{"compound": "ThCr2Si2-type YIr2Si2", "method": "SevenNet-0 (machine-learned potential)", "volume of the unit cell [Å³]": 166.6, "number of formula units Z": 2}
{"compound": "KLi3TiS4", "space_group": "#215", "method": "HSE", "volume of the unit cell [Å³]": 228.3, "number of formula units Z": 1, "volume per atom [Å³]": 25.36}
{"compound": "NaLiTlPO4", "space_group": "#82", "method": "GGA-PBEsol", "volume of the unit cell (Z = 2) [Å³]": 209.8}
{"compound": "NbSbTe", "space_group": "P4/nmm", "method": "LDA", "volume of the unit cell [Å³]": 135.1, "number of formula units Z": 2}